Calculated properties

Y2CrZnC (space group P4/mmm) by DFT-r2SCAN → colour CIELAB (L*) 74, colour CIELAB (a*) -2, colour CIELAB (b*) -1, colour CIELAB (C*) 2
tetragonal MgTiZn6 (space group P4/mmm) by DFT-r2SCAN → colour CIELAB (L*) 82, colour CIELAB (a*) -2, colour CIELAB (b*) -2, colour CIELAB (C*) 3
Sr4RhAg3 (space group Pmm2) by DFT-r2SCAN → colour CIELAB (L*) 79, colour CIELAB (a*) -1, colour CIELAB (b*) 4, colour CIELAB (C*) 4
HfTiSi4 (space group Amm2) by DFT-r2SCAN → colour CIELAB (L*) 77, colour CIELAB (a*) -1, colour CIELAB (b*) 1, colour CIELAB (C*) 1
orthorhombic Ca5Mg2Ga (space group Pbam) by DFT-r2SCAN → colour CIELAB (L*) 86, colour CIELAB (a*) -2, colour CIELAB (b*) 7, colour CIELAB (C*) 8
Y2Ir2Sn (space group C2/c) by DFT-r2SCAN → colour CIELAB (L*) 74, colour CIELAB (a*) 1, colour CIELAB (b*) 1, colour CIELAB (C*) 2
trigonal TiNi2P2 (space group P-3m1) by DFT-r2SCAN → colour CIELAB (L*) 77, colour CIELAB (a*) 0.00, colour CIELAB (b*) 2, colour CIELAB (C*) 2
orthorhombic Y2RhB10 (space group Pbam) by DFT-r2SCAN → colour CIELAB (L*) 69, colour CIELAB (a*) 0.00, colour CIELAB (b*) 2, colour CIELAB (C*) 2
hexagonal LaZn5 (space group P6/mmm) by DFT-r2SCAN → colour CIELAB (L*) 84, colour CIELAB (a*) -5, colour CIELAB (b*) -1, colour CIELAB (C*) 5
orthorhombic ScPtB4 (space group Pbam) by DFT-r2SCAN → colour CIELAB (L*) 69, colour CIELAB (a*) 0.00, colour CIELAB (b*) -3, colour CIELAB (C*) 3
Mg2In9Bi (space group P4/mmm) by DFT-r2SCAN → colour CIELAB (L*) 95, colour CIELAB (a*) -1, colour CIELAB (b*) 0.00, colour CIELAB (C*) 1
cubic Ba4MnTa3O12 (space group Im-3m) by r2SCAN+U → colour CIELAB (L*) 39, colour CIELAB (a*) 1, colour CIELAB (b*) -5, colour CIELAB (C*) 5
orthorhombic FeAl2 (space group Cmcm) by DFT-r2SCAN → colour CIELAB (L*) 75, colour CIELAB (a*) 0.00, colour CIELAB (b*) -1, colour CIELAB (C*) 1
orthorhombic SrLaRh2Ga4 (space group Amm2) by DFT-r2SCAN → colour CIELAB (L*) 76, colour CIELAB (a*) 4, colour CIELAB (b*) 1, colour CIELAB (C*) 4
orthorhombic Mg2Ag3Zn (space group Cmmm) by DFT-r2SCAN → colour CIELAB (L*) 81, colour CIELAB (a*) 3, colour CIELAB (b*) -12, colour CIELAB (C*) 13
cubic CaAgAuIn (space group F-43m) by DFT-r2SCAN → colour CIELAB (L*) 93, colour CIELAB (a*) -1, colour CIELAB (b*) 6, colour CIELAB (C*) 6